Calculated properties

tetragonal SrNbRuAs2 in I-4m2, No. 119, 99Ru Mössbauer spectroscopy by r²SCAN => δ_IS (Ru, rel. to Ru metal) -0.50 mm/s, Ru quadrupole interaction eQV_zz 0.68 mm/s, Ru-site V_zz 8.80 ×10²¹ V/m², quadrupole asymmetry parameter for ruthenium 0.00
MnIn2GaO6 in P1 by HSE => theoretical E_g 2.89 eV
tetragonal BaFeRuP2 in I-4m2, No. 119 by r²SCAN => magnetic moment per atom 0.00 μB per atom
cubic NbIn31Sb32 in P-43m, No. 215 by r²SCAN+rVV10 => E_f -0.17 eV atom⁻¹
ErOF in R-3m by r²SCAN => splitting of the top two valence bands 0.38 eV
tetragonal Rb2AlH5 in P4/mmm, No. 123 by G0W0+BSE => lowest direct exciton binding energy 0.883 eV, refractive index at 589 nm including excitonic effects 1.749
orthorhombic Cs3H2F in Immm, No. 71 by r²SCAN => cell volume per atom 30.2 Å³/atom
orthorhombic FeSiB in Cmcm, No. 63, (1 5 0)-oriented surface by r²SCAN => electron work function 4.72 eV
orthorhombic SrO2 in Immm, No. 71 by r²SCAN (remark: elastically unstable) => elastic stiffness C11 138 GPa, elastic stiffness C12 74.8 GPa, elastic stiffness C13 50.7 GPa, elastic stiffness C22 113 GPa, elastic stiffness C23 27.7 GPa, elastic stiffness C33 216 GPa
monoclinic C13H8F2O in C2/c, No. 15 by r²SCAN+rVV10 => splitting of the top two valence bands 0.00 eV
trigonal Ga2B2As3Sb in P3m1, No. 156 by HSE => electronic density of states near the Fermi level (within about 0.2 eV) 0.136 states/eV per atom, G_H 46.58 GPa, Young's modulus (Voigt–Reuss–Hill average) 117.8 GPa, second-order elastic constant C11 129.8 GPa, second-order elastic constant C12 56.85 GPa, second-order elastic constant C13 40.44 GPa
monoclinic TiMoGeSi3 in C2, No. 5 by GGA-PBEsol => frequency of the lowest Γ-point optical mode (negative values denote imaginary frequencies) 155.2 cm^-1, EPC constant λ 0.333, electron mean free path λ (300 K) 7.432 nm
NbZrCN in R3m, on the lattice of VZrCN by rSCAN => electronic density of states near the Fermi level (within about 0.2 eV) 0.291 states/eV per atom, mean Fermi velocity ⟨v_F⟩ 7.555 10⁵ m/s
La6Ru2Zn in C2/m by r²SCAN => Im ε_inter at ħω = 3 eV 13, Im ε_inter at ħω = 5 eV 6.8
monoclinic AlZrF7 in P21/c, No. 14, no spin by r²SCAN+U+rVV10 => mass density 4.05 g cm⁻³
tetragonal AgNi2F6 in P42/mnm, No. 136 by r²SCAN+U shifted to the HSE06 gap => theoretical absorption onset energy minus bandgap 0.83 eV, photon energy hν at the 10 per micron onset of direct absorption 3.21 eV, absorption coefficient at 589 nm from direct transitions 0.019 per μm, ideal solar cell efficiency for a 0.5 μm thick absorber with direct absorption only 7.6 %